{"compound": "MgSb", "space_group": "Pnma", "method": "r2SCAN+rVV10", "reflectance dip wavelength [nm]": 440, "reflectance at the dip [%]": 36}
{"compound": "P-3m1 La2O3(0001) on Fm-3m Au(100)", "method": "r2SCAN+rVV10", "remark": "an idealized interface; this method failed its lab check", "clamped-ion interfacial 1/C [m²/F]": 1.3, "ΔEOT (frozen ions) [Å]": 0.5}
{"compound": "Ba(110)/Sc2O3(110)", "method": "r2SCAN+rVV10", "remark": "this method failed a lab check: a work of adhesion's change between two substrates", "W_sep [J/m²]": 0.95, "W_adh (upper limit 2 × metal surface energy) [J/m²]": 0.80, "Young–Dupré contact angle [degrees]": 0}
{"compound": "Sc5HfAl2", "space_group": "Pbam", "method": "r2SCAN", "Sc 3d partial density of states at the Fermi level per eV per Sc atom": 0.88, "Hf 5d partial density of states at the Fermi level per eV per Hf atom": 0.93, "Al 3p partial density of states at the Fermi level per eV per Al atom": 0.18}
{"compound": "TaFeRu2", "space_group": "Fm-3m", "method": "PBEsol", "current-weighted MFP at 300 K [nm]": 12, "transport spin polarization P (majority minus minority) [%]": 29}
{"compound": "Pt2Ag5Au4", "space_group": "P2/m", "method": "r2SCAN", "unscreened plasma energy of the conduction electrons [eV]": 5.75, "smallest principal Drude plasma energy ħω_p [eV]": 4.04, "localised surface plasmon Q factor (−ε1/ε2) for 633 nm light": 0.56, "solar absorptance at zero transmittance [%]": 32, "daylight transmission at 10 nm thickness [%]": 28, "spectral width of the indefinite-permittivity range [eV]": 0.00}
{"compound": "TiCoRuSi", "space_group": "F-43m", "method": "r2SCAN + spin-orbit coupling", "anisotropy constant K [MJ/m³]": -0.23, "magnetocrystalline anisotropy (MCA) [meV per magnetic atom]": -0.072}
{"compound": "SrMgSn2", "space_group": "Pnma", "method": "r2SCAN", "Sr-site Vzz [×10²¹ V/m²]": 2.19, "η of the EFG at Sr": 0.25, "Sr quadrupolar coupling magnitude [MHz]": 16.2, "highest-frequency Sr NQR line [MHz]": 2.68, "Mg-site Vzz [×10²¹ V/m²]": 0.63, "η of the EFG at Mg": 0.38}